DFT results

crystal & symmetry & functional & computed least direct gap [eV] & computed band gap with spin-orbit coupling [eV] & computed least direct gap with spin-orbit coupling [eV] \\
\hline
Al$_{5}$Sb$_{3}$Se$_{3}$ & Pmm2 & HSE & 1.39 & 1.34 & 1.34 \\